Q: What does r²SCANh give for β-potassium silanide (space group Pnma) (remark: the crystal is unstable)?
A: The decomposition energy per H2 released is 0.35 eV per molecule.

Q: What does r²SCAN give for La4RhH8 (space group Pm-3m) (remark: the crystal is unstable)?
A: The decomposition energy per H2 released is -4.61 eV per molecule.